Task: estimate the DFT-r2SCAN result for Ba(NH3)(BH4)2 (101) in Pnma (terminated by 2 H over half a layer of H and H).
Answer: surface relaxation Δz of the outer H atoms (relative to the slab center, outward positive) -0.01 Å

Task: estimate the DFT-r2SCAN result for GaAl2P2As in Imm2 (remark: without LO-TO splitting).
Answer: maximum zone-center phonon frequency (no LO-TO splitting) 438 cm^-1

Q: What does r²SCAN with HSE06 band edges give for Mg on a Ga2AsSb(110) substrate (remark: this method failed a lab check: a barrier's change between two contacts on one III–V crystal; this method failed a lab check: a barrier's change between two nitrides or other such compounds on Si or Ge)?
A: The n-type Schottky barrier is 0.0638 eV and the p-type Schottky barrier is 0.348 eV.

Task: estimate the DFT-r2SCAN result for antimony-121 Mössbauer spectra of Ba2AcSbO6 in C2/m.
Answer: chemical isomer shift of antimony with respect to InSb 7.96 mm/s, Sb quadrupole coupling constant 0.19 mm/s, Sb-site Vzz -0.43 ×10²¹ V/m² and Sb quadrupolar asymmetry parameter ηQ 0.47

Q: What does DFT-r2SCAN give for AuSb in Fm-3m?
A: The calculated electronic band gap Eg with SOC included is 0.00 eV.

Q: What does DFT-r2SCAN give for Hf6InSn in P4/mmm?
A: The volume-normalized absorption cross section of a small nanosphere in water (400–700 nm) is 16 μm²/μm³ and the volume-normalized absorption cross section of a small nanosphere in water (700–1350 nm) is 3.9 μm²/μm³.

Task: estimate the DFT-HSE06 result for the Li_Zn defect in NaZnP in P4/nmm.
Answer: (0/1−) acceptor level above the valence band 0.04 eV and (0/1−) acceptor level below the conduction band 1.73 eV

Q: What does DFT-r2SCAN give for Ba2MgPd4Ga3 in P-4m2?
A: The rigidity modulus is 19.8 GPa, the E-modulus is 54.2 GPa, the Poisson's ratio is 0.37, the theoretical density is 7.15 g/cm3, the bulk modulus of elasticity is 69.9 GPa and the universal anisotropy factor AU is 0.74.

Task: estimate the r²SCAN, from the optical spectrum result for thiospinel MgZr2S4.
Answer: ħω_p (Drude) 3.20 eV

Q: What does DFT-r2SCAN give for CaLaCo in P-3m1?
A: The enthalpy of formation is -0.03 eV atom⁻¹.

Task: estimate the DFT-r2SCAN result for BaSr3Si2 in Pmc21.
Answer: highest polar LO phonon frequency 245 cm^-1

Task: estimate the DFT-r2SCAN result for Pd5Zn2P in Pbam.
Answer: rigidity modulus 42 GPa and E-modulus 116 GPa

Task: estimate the G0W0 from r²SCAN result for Ti3ON in R3c (start: r²SCAN).
Answer: G0W0 quasiparticle weight at the Fermi level (r2SCAN starting point) 0.66, band narrowing at EF from r2SCAN to G0W0 0.00 % and occupied quasiparticle bandwidth from one-shot GW on r2SCAN 3.24 eV

Q: What does PBEsol+DMFT give for Y3Fe4Ga4 in I-43m?
A: The calculated band-gap energy is 0.00 eV.

Task: estimate the DFT-PBEsol result for Ti3O in R32 (at 2 GPa).
Answer: electronic density of states near the Fermi level (within about 0.4 eV) 0.715 states/eV per atom

Q: What does DFT-HSE06 give for PbB2S4 in Cccm?
A: The calculated band-gap energy is 2.81 eV.

Task: estimate the r²SCAN with spin–orbit coupling result for C20H22N2O10S2Zn in C2/m.
Answer: r²SCAN energy gap with spin-orbit interaction 2.93 eV

Task: estimate the HSE06 with r²SCAN's spin-orbit shift result for a bilayer with MgPSe3 on top of InSe.
Answer: calculated bandgap of the bottom layer 2.39 eV and calculated bandgap of the top layer 3.04 eV

Task: estimate the DFT-r2SCAN result for D022 ZrAl3 in I4/mmm.
Answer: bare intraband plasma frequency ħω_p 4.74 eV, smallest principal Drude plasma energy ħω_p 4.51 eV, energy of the lowest plasmon mode 16.31 eV, total solar absorptance of an opaque surface 48 %, T_vis of a 10 nm film 19 % and energy width ΔE of the hyperbolic window 0.00 eV

Q: What does r²SCAN+rVV10 give for C12H12N6O4 in P-1?
A: The C44 is 7.3 GPa, the C55 is 11.4 GPa, the C66 is 7.9 GPa, the C14 is -0.6 GPa, the C15 is 4.8 GPa and the C16 is -1.2 GPa.

Task: estimate the PET-OMAD-S (machine-learned potential) result for LaCuRhGe2 in I-4m2 (remark: without LO-TO splitting).
Answer: maximum zone-center phonon frequency (no LO-TO splitting) 223 cm^-1

Q: What does DFT-HSE06 give for SrPdTeO6 in P312?
A: The 300 K lattice thermal conductivity (LTC) along a from the Peierls–Boltzmann equation using HSE06 is 14.45 W m-1 K-1, the κph,b (300 K, HSE06 BTE) is 14.45 W m-1 K-1, the lattice thermal cond. κ_latt ∥ c (T = 300 K, HSE06, Boltzmann eq.) is 4.84 W m-1 K-1, the Λ50 at 300 K (phonon BTE, HSE06) is 36.0 nm, the direction-averaged LTC in the isotopically pure limit at 300 K (phonon BTE at the HSE06 level) is 11.48 W m-1 K-1 and the relative weight of the four-phonon channel in the scattering of phonons that carry heat, from HSE06-based Boltzmann transport at 300 K is 5.8 %.

Q: What does HISS give for Sr2MgBi2 in Cmc2_1?
A: The calculated Eg^dir is 1.249 eV.

Task: estimate the AK13 result for AuAlS2 in R-3m.
Answer: average electron effective mass 0.32 m0

Q: What does DFT-r2SCAN give for W3Cr2 in P4/mmm?
A: The bare intraband plasma frequency ħω_p is 5.05 eV, the smallest principal Drude plasma energy ħω_p is 4.70 eV, the total solar absorptance of an opaque surface is 37 %, the T_vis of a 10 nm film is 14 %, the energy width ΔE of the hyperbolic window is 0.00 eV and the average interband dielectric loss factor ε″ over the 800–2500 nm band is 51.

Task: estimate the r²SCAN with HSE06 band edges result for Li on Be's site in Na2BeSiO4 in P21/c (in the growth that favours it most) (remark: further charges may be stable).
Answer: formation energy (EF = Eg/2) -0.06 eV

Q: What does DFT-r2SCAN give for Mg2HfZn9 in R-3m?
A: The rigidity modulus is 44.0 GPa, the E-modulus is 114 GPa, the Poisson's ratio is 0.30, the theoretical density is 7.25 g/cm3, the bulk modulus of elasticity is 93.5 GPa and the universal anisotropy factor AU is 1.1.

Task: estimate the DFT-r2SCAN result for LiCu2AsS4 in I-42m.
Answer: √⟨u²⟩ per Cartesian component for Li at 298 K 0.147 Å, √⟨u²⟩ per Cartesian component for Cu at 298 K 0.126 Å, √⟨u²⟩ per Cartesian component for As at 298 K 0.088 Å and √⟨u²⟩ per Cartesian component for S at 298 K 0.102 Å

Q: What does r²SCAN with spin–orbit coupling give for electron carriers in antifluorite rubidium selenide?
A: The 900 K Seebeck coefficient when doped to 1e+18 carriers per cubic centimeter is -496 μV/K, the 900 K Seebeck coefficient when doped to 1e+19 carriers per cubic centimeter is -301 μV/K and the 900 K Seebeck coefficient when doped to 1e+20 carriers per cubic centimeter is -127 μV/K.

Task: estimate the DFT-r2SCAN result for SrLaReN4 in P2_1/m.
Answer: mean atoms-in-molecules (AIM) charge on Sr 1.59 e, mean atoms-in-molecules (AIM) charge on La 1.95 e, mean atoms-in-molecules (AIM) charge on Re 2.16 e and mean atoms-in-molecules (AIM) charge on N -1.43 e

Q: What does r²SCAN+rVV10 give for amorphous (Ta2O5)0.89(La2O3)0.11 (remark: a learned potential made the glass; this method failed its lab check; its conductivities tend to be low)?
A: The Allen–Feldman thermal conductivity κAF at T = 100 K is 0.341 W m-1 K-1, the Allen–Feldman thermal conductivity κAF at T = 150 K is 0.452 W m-1 K-1, the Allen–Feldman thermal conductivity κAF at T = 200 K is 0.532 W m-1 K-1, the Allen–Feldman thermal conductivity κAF at T = 250 K is 0.592 W m-1 K-1, the Allen–Feldman thermal conductivity κAF at T = 400 K is 0.695 W m-1 K-1 and the Allen–Feldman thermal conductivity κAF at T = 500 K is 0.730 W m-1 K-1.

Task: estimate the r²SCAN+rVV10 result for Ca4BiI5 in C2/m.
Answer: mean atoms-in-molecules (AIM) charge on Ca 1.48 e, mean atoms-in-molecules (AIM) charge on Bi -1.93 e and mean atoms-in-molecules (AIM) charge on I -0.80 e